{"compound": "Ir3Rh3Ca2B4", "space_group": "P2/m, No. 10", "method": "r²SCAN", "Fermi-level DOS projected onto Ca 3d orbitals (per eV per Ca atom)": 0.11, "Fermi-level DOS projected onto Rh 4d orbitals (per eV per Rh atom)": 0.20, "Fermi-level DOS projected onto Ir 5d orbitals (per eV per Ir atom)": 0.16, "Fermi-level DOS projected onto B 2p orbitals (per eV per B atom)": 0.10}
{"compound": "Cr3Fe3GeAs2", "space_group": "P-62m", "method": "r²SCAN", "Fermi-level DOS projected onto Cr 3d orbitals (per eV per Cr atom)": 0.56, "Fermi-level DOS projected onto Fe 3d orbitals (per eV per Fe atom)": 0.93, "Fermi-level DOS projected onto Ge 4s orbitals (per eV per Ge atom)": 0.022, "Fermi-level DOS projected onto Ge 4p orbitals (per eV per Ge atom)": 0.24, "Fermi-level DOS projected onto As 4s orbitals (per eV per As atom)": 0.016, "Fermi-level DOS projected onto As 4p orbitals (per eV per As atom)": 0.20}
{"compound": "AlNi9V2", "space_group": "P4/mmm, No. 123", "method": "r²SCAN", "Fermi-level DOS projected onto V 3d orbitals (per eV per V atom)": 1.88, "Fermi-level DOS projected onto Ni 3d orbitals (per eV per Ni atom)": 0.43, "Fermi-level DOS projected onto Al 3p orbitals (per eV per Al atom)": 0.33}
{"compound": "Ir3LaP2", "space_group": "C2/m, No. 12", "method": "r²SCAN", "Fermi-level DOS projected onto La 5d orbitals (per eV per La atom)": 0.19, "Fermi-level DOS projected onto La 4f orbitals (per eV per La atom)": 0.046, "Fermi-level DOS projected onto Ir 5d orbitals (per eV per Ir atom)": 0.24, "Fermi-level DOS projected onto P 3p orbitals (per eV per P atom)": 0.11}
{"compound": "Sc2Mn3Ni", "space_group": "P63/mmc", "method": "r²SCAN", "Fermi-level DOS projected onto Sc 3d orbitals (per eV per Sc atom)": 0.91, "Fermi-level DOS projected onto Mn 3d orbitals (per eV per Mn atom)": 0.59, "Fermi-level DOS projected onto Ni 3d orbitals (per eV per Ni atom)": 0.35}
{"compound": "MgYbGe", "space_group": "Pnma, No. 62", "method": "r²SCAN", "Fermi-level DOS projected onto Yb 5d orbitals (per eV per Yb atom)": 0.22, "Fermi-level DOS projected onto Yb 4f orbitals (per eV per Yb atom)": 1.64, "Fermi-level DOS projected onto Ge 4s orbitals (per eV per Ge atom)": 0.007, "Fermi-level DOS projected onto Ge 4p orbitals (per eV per Ge atom)": 0.12}
{"compound": "Ga3NiCa2", "space_group": "Cm, No. 8", "method": "r²SCAN", "Fermi-level DOS projected onto Ca 3d orbitals (per eV per Ca atom)": 0.29, "Fermi-level DOS projected onto Ni 3d orbitals (per eV per Ni atom)": 0.45, "Fermi-level DOS projected onto Ga 4s orbitals (per eV per Ga atom)": 0.036, "Fermi-level DOS projected onto Ga 4p orbitals (per eV per Ga atom)": 0.31}
{"compound": "Ga2ZnAg5", "space_group": "Immm, No. 71", "method": "r²SCAN", "Fermi-level DOS projected onto Ag 4d orbitals (per eV per Ag atom)": 0.051, "Fermi-level DOS projected onto Zn 3d orbitals (per eV per Zn atom)": 0.005, "Fermi-level DOS projected onto Ga 4s orbitals (per eV per Ga atom)": 0.10, "Fermi-level DOS projected onto Ga 4p orbitals (per eV per Ga atom)": 0.48}
{"compound": "AlScSi", "space_group": "P-62m, No. 189", "method": "r²SCAN", "Fermi-level DOS projected onto Sc 3d orbitals (per eV per Sc atom)": 0.66, "Fermi-level DOS projected onto Al 3p orbitals (per eV per Al atom)": 0.14, "Fermi-level DOS projected onto Si 3p orbitals (per eV per Si atom)": 0.19}
{"compound": "Ir2Mg4LaCa", "space_group": "Amm2, No. 38", "method": "r²SCAN", "Fermi-level DOS projected onto Ca 3d orbitals (per eV per Ca atom)": 0.35, "Fermi-level DOS projected onto La 5d orbitals (per eV per La atom)": 0.98, "Fermi-level DOS projected onto La 4f orbitals (per eV per La atom)": 0.094, "Fermi-level DOS projected onto Ir 5d orbitals (per eV per Ir atom)": 0.38}
{"compound": "GaPtCa4", "space_group": "C2/c, No. 15", "method": "r²SCAN", "Fermi-level DOS projected onto Ca 3d orbitals (per eV per Ca atom)": 0.42, "Fermi-level DOS projected onto Pt 5d orbitals (per eV per Pt atom)": 0.089, "Fermi-level DOS projected onto Ga 4s orbitals (per eV per Ga atom)": 0.027, "Fermi-level DOS projected onto Ga 4p orbitals (per eV per Ga atom)": 0.96}
{"compound": "Sn2Pt2Mg", "space_group": "Pmmn, No. 59", "method": "r²SCAN", "Fermi-level DOS projected onto Pt 5d orbitals (per eV per Pt atom)": 0.21, "Fermi-level DOS projected onto Sn 5s orbitals (per eV per Sn atom)": 0.069, "Fermi-level DOS projected onto Sn 5p orbitals (per eV per Sn atom)": 0.31}